Zr2V17 (R-3m) | r2SCAN | nearest neighbours (V–V) 2.36 Å | nearest neighbours (Zr–V) 2.98 Å
B4 La1 O12 Tl3 (R32) | r2SCAN | nearest neighbours (B–O) 1.37 Å | nearest neighbours (Tl–O) 2.21 Å | nearest neighbours (La–O) 2.47 Å
AgAtCl5 (P-1) | r2SCAN+rVV10 | nearest neighbours (Ag–Cl) 2.43 Å | nearest neighbours (At–Cl) 2.52 Å
C$_{12}$H$_{16}$OSe$_2$ (P$\bar{1}$) | r2SCAN+rVV10 | nearest neighbours (C–H) 1.08 Å | nearest neighbours (C–C) 1.39 Å | nearest neighbours (C–O) 1.41 Å | nearest neighbours (C–Se) 1.97 Å
Am1 Ba3 Mn1 S6 (R$\bar{3}$c) | r2SCAN+rVV10 | nearest neighbours (Mn–S) 2.50 Å | nearest neighbours (Am–S) 2.78 Å | nearest neighbours (Ba–S) 3.18 Å
Ag2 O7 V2 (Fdd2) | r2SCAN | nearest neighbours (V–O) 1.67 Å | nearest neighbours (Ag–O) 2.11 Å
Dy5 Mg24 (I$\bar{4}$3m) | r2SCAN | nearest neighbours (Mg–Mg) 2.86 Å | nearest neighbours (Dy–Mg) 3.23 Å
C$_9$H$_{12}$N$_4$O (P2$_1$) | r2SCAN+rVV10 | nearest neighbours (H–O) 0.98 Å | nearest neighbours (H–N) 1.02 Å | nearest neighbours (C–H) 1.08 Å | nearest neighbours (C–N) 1.32 Å | nearest neighbours (C–C) 1.39 Å
Lu1 Pd1 Zn1 (P$\bar{6}$2m) | r2SCAN | nearest neighbours (Pd–Zn) 2.62 Å | nearest neighbours (Lu–Pd) 2.88 Å
Eu1 Pd3 (Pm$\bar{3}$m) | r2SCAN | nearest neighbours (Eu–Pd) 2.94 Å
La2Au3 (Cmcm) | r2SCAN | nearest neighbours (Au–Au) 2.73 Å | nearest neighbours (La–Au) 3.07 Å
Al7 Ba3 Mg2 (R$\bar{3}$m) | r2SCAN | nearest neighbours (Mg–Al) 2.91 Å | nearest neighbours (Al–Al) 2.96 Å | nearest neighbours (Ba–Al) 3.46 Å | nearest neighbours (Ba–Mg) 3.48 Å
C$_{10}$H$_{10}$N$_2$ (P2$_1$) | r2SCAN+rVV10 | nearest neighbours (C–H) 1.08 Å | nearest neighbours (C–N) 1.16 Å | nearest neighbours (C–C) 1.37 Å
Ca1 La1 Sb4 Y2 (P2/m) | r2SCAN+rVV10 | nearest neighbours (Y–Sb) 3.10 Å | nearest neighbours (Ca–Sb) 3.21 Å | nearest neighbours (La–Sb) 3.22 Å
Ba2 Cu1 La4 O10 Pt1 (Cmmm) | r2SCAN+U | nearest neighbours (Cu–O) 1.95 Å | nearest neighbours (Pt–O) 2.01 Å | nearest neighbours (La–O) 2.33 Å | nearest neighbours (Ba–O) 2.95 Å
VRhIr4 (Cmmm) | r2SCAN | nearest neighbours (V–Ir) 2.64 Å | nearest neighbours (Rh–Ir) 2.65 Å
B2 Mo1 Nb2 Ru5 (P4/mbm) | r2SCAN | nearest neighbours (Ru–B) 2.16 Å | nearest neighbours (Mo–Ru) 2.62 Å | nearest neighbours (Nb–B) 2.69 Å
Ni3 Pt3 Sn2 (Pmmm) | r2SCAN | nearest neighbours (Ni–Sn) 2.69 Å | nearest neighbours (Ni–Pt) 2.70 Å | nearest neighbours (Pt–Pt) 2.74 Å
Mg4Ga2Bi (I-4m2) | r2SCAN | nearest neighbours (Mg–Ga) 2.82 Å | nearest neighbours (Mg–Bi) 3.06 Å
Au6 La1 (C2/c) | r2SCAN | nearest neighbours (Au–Au) 2.76 Å | nearest neighbours (La–Au) 3.18 Å
P3 Se1 Te3 Y8 (R$\bar{3}$m) | r2SCAN+rVV10 | nearest neighbours (Y–P) 2.76 Å | nearest neighbours (Y–Se) 2.91 Å | nearest neighbours (Y–Te) 3.08 Å
La3GeP (Pmmn) | r2SCAN+rVV10 | nearest neighbours (La–P) 2.95 Å | nearest neighbours (La–Ge) 3.03 Å
Ir1 Mg1 O6 Pb2 (P2$_1$/c) | r2SCAN | nearest neighbours (Ir–O) 1.92 Å | nearest neighbours (Mg–O) 2.08 Å | nearest neighbours (Pb–O) 2.52 Å
Rb3RhCl7 (P4/mbm) | r2SCAN+rVV10 | nearest neighbours (Rh–Cl) 2.30 Å | nearest neighbours (Rb–Cl) 3.27 Å
Cs3Ca2PaS6 (C2/m) | r2SCAN+rVV10 | nearest neighbours (Pa–S) 2.67 Å | nearest neighbours (Ca–S) 2.86 Å | nearest neighbours (Cs–S) 3.43 Å
Cu2 Ge1 Rh1 (Fmmm) | r2SCAN | nearest neighbours (Cu–Ge) 2.49 Å | nearest neighbours (Rh–Ge) 2.50 Å | nearest neighbours (Cu–Cu) 2.55 Å
Ca3 Mg2 Zn9 (Immm) | r2SCAN | nearest neighbours (Zn–Zn) 2.56 Å | nearest neighbours (Mg–Zn) 2.73 Å | nearest neighbours (Ca–Zn) 3.06 Å
BaAgScTe2Se (Cmcm) | r2SCAN+rVV10 | nearest neighbours (Ag–Se) 2.62 Å | nearest neighbours (Ag–Te) 2.73 Å | nearest neighbours (Sc–Se) 2.89 Å | nearest neighbours (Ba–Se) 3.30 Å
Hf3Pd2AuAl3 (P-62m) | r2SCAN | nearest neighbours (Pd–Al) 2.59 Å | nearest neighbours (Au–Al) 2.62 Å | nearest neighbours (Hf–Pd) 2.84 Å
C$_{18}$H$_{18}$ClNO (P$\bar{1}$) | r2SCAN+rVV10 | nearest neighbours (H–N) 1.03 Å | nearest neighbours (C–H) 1.08 Å | nearest neighbours (C–O) 1.25 Å | nearest neighbours (C–N) 1.34 Å | nearest neighbours (C–C) 1.39 Å | nearest neighbours (C–Cl) 1.74 Å
La2AgBiS5 (Pnma) | r2SCAN | nearest neighbours (Ag–S) 2.48 Å | nearest neighbours (Bi–S) 2.70 Å | nearest neighbours (La–S) 2.94 Å
Ni3 O24 P6 Sb2 V1 (R3) | r2SCAN+U | nearest neighbours (P–O) 1.48 Å | nearest neighbours (V–O) 1.83 Å | nearest neighbours (Ni–O) 1.91 Å | nearest neighbours (Sb–O) 2.03 Å